DFT results

| Formula | Space group | System | Method | Remark | Result |
|---|---|---|---|---|---|
| CaCuP | P63/mmc | interstitial P, in the growth that favours it most | r²SCAN with HSE06 band edges | further charges may be stable | formation energy with Fermi level at valence band top (charge 0) 1.32 eV; formation energy with Fermi level at valence band top (charge -1) 1.33 eV; formation energy with Fermi level at valence band top (charge -2) 1.95 eV; formation energy with Fermi level at valence band top (charge -3) 2.73 eV |
| antimony trioxide (Sb2O3) | Pccn | H(i) center, in the growth that favours it most | r²SCAN with HSE06 band edges | - | formation energy with Fermi level at valence band top (charge +1) -0.81 eV; formation energy with Fermi level at valence band top (charge -1) 3.64 eV |
| Cd2BeO3 | Cmc21 | In on Cd's site, in the growth that favours it most | r²SCAN with HSE06 band edges | further charges may be stable | formation energy with Fermi level at valence band top (charge +1) -2.19 eV; formation energy with Fermi level at valence band top (charge 0) -0.07 eV |
| chalcopyrite cadmium tin phosphide | I-42d | Sn(i) center, in the growth that favours it most | r²SCAN+rVV10 with HSE06 band edges | further charges may be stable | formation energy with Fermi level at valence band top (charge +2) 1.84 eV; formation energy with Fermi level at valence band top (charge +1) 2.67 eV; formation energy with Fermi level at valence band top (charge 0) 3.58 eV |
| K4ZnAs2 | R-3m | As on Zn's site, in the growth that favours it most | r²SCAN+rVV10 with HSE06 band edges | - | formation energy with Fermi level at valence band top (charge +1) 0.18 eV; formation energy with Fermi level at valence band top (charge 0) 0.56 eV; formation energy with Fermi level at valence band top (charge -1) 2.11 eV |
| Y2MoO3(SeO3)3 | P-1 | Mo(Y) center, site 2i at 0.2 0.18 0.17, in the growth that favours it most | r²SCAN with HSE06 band edges | - | formation energy with Fermi level at valence band top (charge +3) -1.96 eV; formation energy with Fermi level at valence band top (charge +2) -0.83 eV; formation energy with Fermi level at valence band top (charge 0) 3.48 eV; formation energy with Fermi level at valence band top (charge -1) 6.78 eV; formation energy with Fermi level at valence band top (charge -2) 10.78 eV |
| GeSi2O6 | C2/c | V(O) center, site 8f at 0.11 0.12 0.55, in the growth that favours it most | r²SCAN with HSE06 band edges | further charges may be stable | formation energy with Fermi level at valence band top (charge +2) -3.12 eV; formation energy with Fermi level at valence band top (charge +1) -0.18 eV; formation energy with Fermi level at valence band top (charge 0) 1.48 eV |
| BaGa2As2 | P2_1/c | C(As) center, site 4e at 0.24 0.68 0.05, in the growth that favours it most | r²SCAN+rVV10 with HSE06 band edges | further charges may be stable | formation energy with Fermi level at valence band top (charge +1) 3.30 eV; formation energy with Fermi level at valence band top (charge -1) 3.01 eV |
| Ruddlesden-Popper Sr2TiO4 | I4/mmm | O vacancy, site 4e at 0 0 0.16, in the growth that favours it most | r²SCAN with HSE06 band edges | - | formation energy with Fermi level at valence band top (charge +2) -6.38 eV |
| double perovskite Sr2SmSbO6 | - | H(i) center, in the growth that favours it most | r²SCAN with HSE06 band edges | further charges may be stable | formation energy with Fermi level at valence band top (charge +1) -1.83 eV; formation energy with Fermi level at valence band top (charge -1) 6.51 eV |
| orthorhombic Y2TiO5 | Pnma | interstitial O, in the growth that favours it most | r²SCAN with HSE06 band edges | further charges may be stable | formation energy with Fermi level at valence band top (charge +1) 1.41 eV; formation energy with Fermi level at valence band top (charge 0) 1.60 eV; formation energy with Fermi level at valence band top (charge -2) 6.52 eV |
| Hf3GeO8 | P-43m | interstitial Hf, in the growth that favours it most | r²SCAN with HSE06 band edges | - | formation energy with Fermi level at valence band top (charge +3) -1.88 eV |